## FeCoSbO6 in P-31c
r²SCAN+U shifted to the HSE06 gap results
refractive index perpendicular to the c axis at 589 nm: 2.98
refractive index n in the crystallographic c direction at λ = 589 nm: 2.92

## Mn2ZnN in Cmcm
r2SCAN results
average QTAIM atomic volume of Mn: 10.7 Å³
average QTAIM atomic volume of Zn: 15.9 Å³
average QTAIM atomic volume of N: 9.8 Å³

## Pr5Ge3C in P63/mcm
r2SCAN results
unscreened free-electron (Drude) plasma energy: 1.61 eV
unscreened plasma energy (minimum over polarisation directions): 1.01 eV
lowest plasmon excitation energy: 13.34 eV
solar absorptance of an opaque sample: 54 %
daylight transmission at 10 nm thickness: 31 %
width of the photon-energy range with hyperbolic dispersion: 0.00 eV

## TaVGe in I4/mmm
r²SCAN-L results
mean atomic volume: 16.3 Å³ per atom